Calculated properties

Task: estimate the r²SCAN result for Y$_{3}$Sc$_{5}$S$_{8}$ (space group R$\bar{3}$m, #166).
Answer: resistivity–mean free path product along the worst axis 10.5 ×10⁻¹⁶ Ω m²

Task: estimate the r²SCAN result for FePd$_{5}$ (space group P$\bar{6}$2m, #189).
Answer: resistivity–mean free path product along the worst axis 14.8 ×10⁻¹⁶ Ω m² and spin polarization P of the electric current 54 %

Q: What does r²SCAN give for Rh$_{2}$ZrIn (space group I4/mmm, #139)?
A: The resistivity–mean free path product along the worst axis is 79.5 ×10⁻¹⁶ Ω m².

Q: What does r²SCAN give for Y$_{4}$ScMg$_{5}$ (space group P4/mmm, #123)?
A: The resistivity–mean free path product along the worst axis is 24.6 ×10⁻¹⁶ Ω m².

Q: What does r²SCAN give for La2Mg4CoCu (space group Amm2)?
A: The resistivity–mean free path product along the worst axis is 47.6 ×10⁻¹⁶ Ω m².

Q: What does r²SCAN give for La$_{3}$Au$_{2}$Sn$_{4}$ (space group C2/m, #12)?
A: The resistivity–mean free path product along the worst axis is 37.9 ×10⁻¹⁶ Ω m².

Q: What does r²SCAN give for Fe$_{8}$Al$_{4}$C (space group Pmm2, #25)?
A: The resistivity–mean free path product along the worst axis is 93.0 ×10⁻¹⁶ Ω m².

Task: estimate the r²SCAN result for V$_{3}$Ru$_{2}$Ga$_{2}$ (space group R$\bar{3}$m, #166).
Answer: resistivity–mean free path product along the worst axis 59.3 ×10⁻¹⁶ Ω m²

Task: estimate the r²SCAN+U result for CrO$_{2}$ (space group Pnma, #62).
Answer: resistivity–mean free path product along the worst axis 109 ×10⁻¹⁶ Ω m² and spin polarization P of the electric current 100 %

Task: estimate the r²SCAN result for La$_{2}$Mo$_{2}$C$_{3}$ (space group C2/m, #12).
Answer: resistivity–mean free path product along the worst axis 38.7 ×10⁻¹⁶ Ω m²

Task: estimate the r²SCAN result for Ni$_{5}$PtSn$_{2}$ (space group I4/mmm, #139).
Answer: resistivity–mean free path product along the worst axis 33.9 ×10⁻¹⁶ Ω m²

Task: estimate the r²SCAN result for PtSbSe (space group P3m1, #156).
Answer: resistivity–mean free path product along the worst axis 17.8 ×10⁻¹⁶ Ω m²

Task: estimate the r²SCAN result for PdAuZn (space group I4mm, #107).
Answer: resistivity–mean free path product along the worst axis 10.5 ×10⁻¹⁶ Ω m²

Q: What does r²SCAN give for Ni2Ru4Pt3 (space group C2/m)?
A: The resistivity–mean free path product along the worst axis is 16.8 ×10⁻¹⁶ Ω m².

Task: estimate the r²SCAN result for PdAu$_{3}$In (space group Cmcm, #63).
Answer: resistivity–mean free path product along the worst axis 17.0 ×10⁻¹⁶ Ω m²

Task: estimate the r²SCAN result for Pd14PtSe (space group Amm2).
Answer: resistivity–mean free path product along the worst axis 19.5 ×10⁻¹⁶ Ω m² and spin polarization P of the electric current -28 %